First-principles data

W4Mo5 (110) surface (I4/mmm, no. 139) / the study of adsorption in HSE06 (starting from r2SCAN's structures) / N adsorption energy (HSE06): -2.23 eV / O adsorption energy (HSE06): -1.68 eV / HSE06 adsorption energy difference ΔE_N* − ΔE_O*: -0.546 eV